Computed values

SbIO6 (R-3), element: Sb by r2SCAN+rVV10, calibrated -> antimony-121 chemical isomer shift 8.46 mm/s